Simulation summary

LiMn3C (space group Pm-3m) by PBEsol → unit cell volume 54.65 Å³, number of formula units Z 1
Al5CrMoLi (space group No. 123) by r²SCAN → unit cell volume 117.7 Å³, number of formula units Z 1
ZnInAsSe (space group R3m) by PBEsol → unit cell volume (hexagonal axes) 305.4 Å³, number of formula units Z 3
Sr5BaO2S4 (space group No. 8) by SevenNet-0 (machine-learned potential) → volume of the unit cell 605.2 Å³, number of formula units Z 2, volume per atom 25.22 Å³